DFT results

- Zr6AlTe2 (space group P-62m): DFT-r2SCAN states at the Fermi level 0.76 per eV per atom
- Dy1 Rb1 S2 (space group R-3m), vacancy on the S sublattice: r²SCAN+rVV10 with HSE06 band edges (remark: further charges may be stable) unpaired electrons (charge +2) 0.00, unpaired electrons (charge +1) 1, unpaired electrons (charge 0) 0.00
- O11 Ti4 Y2 (space group C2/c): DFT-r2SCAN percent change of axes for 1 percent of volume (a) 0.66, percent change of axes for 1 percent of volume (b) 0.09, percent change of axes for 1 percent of volume (c) 0.36
- Sc2PdGa9 (space group P4/mmm): DFT-r2SCAN nearest neighbours (Ga–Ga) 2.76 Å, nearest neighbours (Pd–Ga) 2.76 Å, nearest neighbours (Sc–Ga) 2.86 Å
- Ac1 Fe2 O5 Ra1 (space group P4/mmm): DFT-r2SCAN volume 14.2 Å³ per atom
- O6 Sb1 Ta1 Ti1 (space group P-31c): DFT-r2SCAN field gradient Vzz (O) 4.40 ×10²¹ V/m², field gradient's asymmetry (O) 0.34, quadrupole coupling size (O) 2.72 MHz, highest NQR line (O) 0.799 MHz
- Br6 K1 Tl3 (space group P21/c): DFT-HSE06 calculated band gap 2.23 eV
- In2 Si1 Te1 (space group I-42d), at 300 K: r²SCAN+rVV10 frequency below which heat is carried (50%) 34 cm-1, frequency below which heat is carried (90%) 73 cm-1
- Ni1 Pd4 Pt1 (space group P2/m): DFT-r2SCAN mean Bader basin volume (Pt) 16.8 Å³
- (10-1)-oriented Ca2 Ni1 O6 W1 surface (space group P21/c), top layer O, then O, from the bulk band edges: r²SCAN+U surface ionization energy 6.84 eV
- B6 Ca1 O18 Sr6 Zr1 (space group R-3), Ho incorporated on the Ca sublattice: r²SCAN with HSE06 band edges (remark: further charges may be stable) zero phonon line (hole capture at charge 0) 4.57 eV, relaxation energy (hole capture at charge 0) 1.27 eV, mean phonon energy (hole capture at charge 0) 81 meV, lower bound on the Huang Rhys factor (hole capture at charge 0) 15.6, classical barrier to nonradiative capture (hole capture at charge 0) 2.15 eV, emission peak if radiative (hole capture at charge 0) 3.30 eV
- Ag2 Ge1 Mg1 S4 (space group I-4), vacancy on the Ge sublattice, in the growth that favours it most: r²SCAN with HSE06 band edges formation energy with Fermi level at valence band top (charge -4) 10.87 eV
- La6BiAs2Se3 (space group C2/m): r²SCAN+rVV10 absorption of a small sphere in water (400 to 700 nm) 10 μm²/μm³, absorption of a small sphere in water (700 to 1350 nm) 18 μm²/μm³
- Cr1 P1 Se4 (space group C2/m), at 600 K: r²SCAN+rVV10 median free path (heat carriers) 33 nm, median speed (heat carriers) 2.0 km/s, median lifetime (heat carriers) 15 ps
- CsBr(100) [Pm-3m] grown on InGaO3(11-20) [P63/mmc]: r²SCAN+rVV10 with HSE06 band edges valence offset (film less substrate) -0.596 eV, conduction offset (film less substrate) 1.67 eV
- Au2 Pt1 Zn2 (space group Cmmm): DFT-r2SCAN unscreened plasma energy of free electrons 7.31 eV, least unscreened plasma energy over polarisations 6.71 eV, plasmonic quality −ε1/ε2 at 633 nm 0.75, sunlight absorbed by an opaque piece 31 %, daylight through a 10 nm film 33 %, width of hyperbolic range 0.00 eV